Calculations on Sc8O7 [P2/c] with r²SCAN yield a unit cell volume of 354.6 Å³ and a number of formula units Z of 2.